First-principles data

Task: estimate the r²SCAN+rVV10 result for cubic ZrN(100) deposited on cubic YZn(100).
Answer: ideal work of separation 2.08 J/m2, minimum interfacial distance 2.11 Å and work function of ZrN minus that of YZn -2.10 eV

Task: estimate the r²SCAN+rVV10 result for tetragonal Zr2Ni(110) deposited on CsCl-type TmTl(110), fit 2.
Answer: ideal work of separation 2.54 J/m2, minimum interfacial distance 2.94 Å and work function of Zr2Ni minus that of TmTl -0.319 eV

Task: estimate the r²SCAN+rVV10 result for CuZn(110) on HfN(110).
Answer: ideal work of separation 2.92 J/m2, W_adh (upper limit 2 × metal surface energy) 2.92 J/m2, Young's contact angle 35.9 deg and metal–substrate distance 2.28 Å

Task: estimate the r²SCAN+rVV10 result for hexagonal LaZn5(11-21) deposited on cubic BeS(100) (remark: this method failed a lab check: work of separation).
Answer: ideal work of separation 1.45 J/m2

Q: What does r²SCAN+rVV10 give for tetragonal Ga2Te5(101) deposited on monoclinic Cu2SiSe3(010)?
A: The ideal work of separation is 0.73 J/m2, the minimum interfacial distance is 2.46 Å and the dipole potential step across the interface is -0.49 eV.

Q: What does r²SCAN+rVV10 give for hexagonal BeO(11-20) deposited on rhombohedral CaCN2(11-20)?
A: The ideal work of separation is 0.77 J/m2, the minimum interfacial distance is 1.81 Å and the dipole potential step across the interface is 0.78 eV.

Task: estimate the r²SCAN+rVV10 result for Pd(001) on SiO2(100) (rutile structure) (remark: this method failed a lab check: a work of adhesion's change between two substrates).
Answer: ideal work of separation 0.51 J/m2, W_adh (upper limit 2 × metal surface energy) 0.51 J/m2 and Young's contact angle 139 deg

Q: What does r²SCAN+rVV10 give for Pm-3m YPt3(111) on Fddd TiSi2(010)?
A: The ideal work of separation is 3.67 J/m2, the minimum interfacial distance is 2.34 Å and the work function of YPt3 minus that of TiSi2 is -0.15 eV.

Q: What does r²SCAN+rVV10 give for C2/m Gd3BiO3(100) on P63/m Si3N4(10-10)?
A: The ideal work of separation is 2.15 J/m2, the minimum interfacial distance is 1.65 Å and the dipole potential step across the interface is -1.83 eV.

Task: estimate the r²SCAN+rVV10 result for Pd(111) on Si-terminated La2SiO5(010) (remark: this method failed a lab check: a work of adhesion's change between two substrates).
Answer: ideal work of separation 0.99 J/m2, W_adh (upper limit 2 × metal surface energy) 0.99 J/m2 and Young's contact angle 118 deg

Q: What does r²SCAN+rVV10 give for bcc Ra(100) deposited on cubic TaC(100)?
A: The ideal work of separation is 0.94 J/m2, the minimum interfacial distance is 3.06 Å and the work function of Ra minus that of TaC is -1.31 eV.

Task: estimate the r²SCAN+rVV10 result for rock-salt LiI(110) deposited on tetragonal CuGaS2(110).
Answer: ideal work of separation 0.369 J/m2, minimum interfacial distance 2.40 Å and dipole potential step across the interface -0.922 eV

Q: What does r²SCAN+rVV10 give for cubic CdF2(110) deposited on tetragonal SnO2(110), fit 3?
A: The ideal work of separation is 1.46 J/m2, the minimum interfacial distance is 2.03 Å and the dipole potential step across the interface is -2.52 eV.

Q: What does r²SCAN+rVV10 give for P63mc ZnS(10-10) on P4mm PbTiO3(100)?
A: The ideal work of separation is 0.881 J/m2, the minimum interfacial distance is 1.99 Å and the dipole potential step across the interface is 1.20 eV.

Q: What does r²SCAN+rVV10 give for monoclinic NbAs2(001) deposited on rhombohedral ZnSnF6(01-12) (remark: this method failed a lab check: work of separation)?
A: The ideal work of separation is 1.82 J/m2.

Task: estimate the r²SCAN+rVV10 result for tetragonal Nb5Se4(100) deposited on cubic CdSe(110) (remark: this method failed a lab check: work of separation).
Answer: ideal work of separation 0.39 J/m2

Task: estimate the r²SCAN+rVV10 result for cubic SrF2(110) deposited on cubic CoCr2O4(110).
Answer: ideal work of separation 1.10 J/m2, minimum interfacial distance 1.98 Å and dipole potential step across the interface -1.64 eV

Task: estimate the r²SCAN+rVV10 result for R-3m LiPb(10-11) on C2/m Lu2Si2O7(110) (remark: this method failed a lab check: work of separation).
Answer: ideal work of separation 0.88 J/m2

Task: estimate the r²SCAN+rVV10 result for tetragonal Ba2OTe(001) deposited on monoclinic HfZrO4(001) [ferroelectric hafnia (100)].
Answer: ideal work of separation 0.78 J/m2, minimum interfacial distance 2.82 Å and dipole potential step across the interface -1.54 eV

Task: estimate the r²SCAN+rVV10 result for cubic SrPd2(110) deposited on rutile RuO2(100).
Answer: ideal work of separation 2.54 J/m2, minimum interfacial distance 2.08 Å and work function of SrPd2 minus that of RuO2 -2.95 eV

Task: estimate the r²SCAN+rVV10 result for Fm-3m ThSe(100) on Fm-3m Cu(111).
Answer: ideal work of separation 1.98 J/m2, minimum interfacial distance 2.66 Å and work function of ThSe minus that of Cu -2.36 eV

Task: estimate the r²SCAN+rVV10 result for P63/mmc Zr(0001) on P-3m1 Sb2Te(0001).
Answer: ideal work of separation 1.75 J/m2, minimum interfacial distance 2.83 Å and work function of Zr minus that of Sb2Te -0.04 eV

Task: estimate the r²SCAN+rVV10 result for fcc Pt(111) deposited on monoclinic ScTaO4(110) (remark: this method failed a lab check: work of separation).
Answer: ideal work of separation 1.12 J/m2

Task: estimate the r²SCAN+rVV10 result for cubic BaZrO3(100) deposited on cubic BaSnO3(100).
Answer: ideal work of separation 3.04 J/m2, minimum interfacial distance 2.05 Å and dipole potential step across the interface -2.02 eV